Calculated properties

Within r²SCAN, IrSc<sub>3</sub> in Cmcm, No. 63 is found to have a calculated band gap of 0.0 eV. Within r2SCAN+rVV10, tetragonal Bi<sub>2</sub>O<sub>2</sub>Se(101) covered by tetragonal Sn(100) is found to have a shortest distance across of 2.15 Å.